DFT results

crystal; symmetry; functional; remark; result
WPCl; #187; PBE+D3(BJ); -; "unit-cell volume 101.5 Å³; number of formula units Z 2"
MgCu2SiSe3Te; #8; GGA-PBEsol; -; cell volume V (Z = 2) 367.5 Å³
intermetallic Fe2Pt3Ni2; #160; GGA-PBEsol; -; cell volume V (hexagonal axes, Z = 3) 272.9 Å³
hexagonal dipalladium silicide; -; r²SCAN; -; "volume of the unit cell 127.0 Å³; number of atoms in the cell 9"
tetragonal lead(II) titanate; -; r²SCAN+rVV10; -; "unit cell volume (5 atoms) 63.20 Å³; volume per atom 12.64 Å³"
rock-salt TiN; Fm-3m; r²SCAN; -; unit cell volume (8 atoms) 76.33 Å³
platinum digermanide; #191; r²SCAN; -; volume of the conventional unit cell (Z = 1) 50.68 Å³
tripotassium orthovanadate; #62; r²SCAN; -; "volume of the conventional unit cell (32 atoms) 580.2 Å³; volume per atom 18.13 Å³"
iron palladium; #221; MACE-MPA-0 (machine-learned potential); not the ground state; "volume of the unit cell 28.70 Å³; number of formula units Z 1; volume per atom 14.35 Å³"
lithium bismuth niobium oxide Li2BiNbO6; #38; GGA-PBEsol; -; unit cell volume (20 atoms) 302.5 Å³
beryllium indium aluminum selenide BeInAlSe4; #82; GGA-PBEsol; -; "unit cell volume 330.5 Å³; number of atoms in the cell 14"
NaCl-type potassium bromide; -; r²SCAN+D3(BJ); -; "unit cell volume 279.3 Å³; number of atoms in the cell 8; volume per atom 34.91 Å³"
mercury bismuth oxide HgBiO2; #11; PBE+D3(BJ); -; volume of the unit cell (8 atoms) 144.7 Å³
hafnium niobium rhodium boride Hf2NbRh2B3; #63; GGA-PBEsol; -; conventional cell volume (Z = 4) 397.1 Å³
CoCrO(PO4); #91; r²SCAN+U; -; "conventional cell volume (32 atoms) 348.2 Å³; volume per atom 10.88 Å³"
lithium magnesium nickel oxide Li6MgNi7O16; #2; r²SCAN; -; "unit cell volume 265.5 Å³; number of atoms in the cell 30"
intermetallic TaNi2Al3; #123; GGA-PBEsol; -; "unit cell volume (Z = 1) 79.32 Å³; volume per atom 13.22 Å³"
Lu2Mn3Co4; R-3m; GGA-PBE; -; "unit cell volume (hexagonal axes) 753.8 Å³; number of atoms in the cell 54"
L12 Fe3Ni; -; PET-OMat-S (machine-learned potential); -; "volume of the unit cell 41.79 Å³; number of formula units Z 1"
SnTe5; P-3m1; r²SCAN+rVV10; -; "volume of the conventional unit cell 188.1 Å³; number of atoms in the cell 6"
platinum palladium nickel silicide PtPdNi2Si4; #6; MACE-MPA-0 (machine-learned potential); -; "cell volume 109.2 Å³; number of formula units Z 1"
Na2LaSbTe3S; #6; PET-OMAD-S (machine-learned potential); -; "unit cell volume (8 atoms) 242.7 Å³; volume per atom 30.34 Å³"
Cu9In2Ge; P4/mmm; WC; -; "unit cell volume 160.3 Å³; number of formula units Z 1; volume per atom 13.36 Å³"
intermetallic LaRhPb2; #63; r²SCAN; -; "volume of the unit cell 404.3 Å³; number of atoms in the cell 16; volume per atom 25.27 Å³"
RbCo2Se2; I4/mmm; r²SCAN; doubtful: it relaxed to a cell whose proportions differ from the given one's by over 8%; cell volume V (Z = 2) 219.2 Å³
ZrTiRu2Ir2Al2; P-4m2; HSE; -; "conventional cell volume 116.3 Å³; number of atoms in the cell 8"
LaBe2N2; I4/mcm; r²SCAN; -; "conventional cell volume 237.4 Å³; number of atoms in the cell 20"
TiSiC2; #156; LAK; -; "volume of the unit cell (Z = 2) 95.58 Å³; volume per atom 11.95 Å³"
scandium nickel germanide ScNiGe2; #71; r²SCAN; -; "cell volume V 515.2 Å³; number of atoms in the cell 32; volume per atom 16.10 Å³"
rubidium neptunium oxide Rb2NpO4; #139; r²SCAN; -; "cell volume V 260.5 Å³; number of formula units Z 2"
Hf2Ge; I4/mcm; DFT-LDA; -; "conventional cell volume (Z = 4) 219.8 Å³; volume per atom 18.32 Å³"
rock-salt argentous fluoride; -; vdW-DF-cx; -; "unit cell volume (Z = 4) 118.6 Å³; volume per atom 14.82 Å³"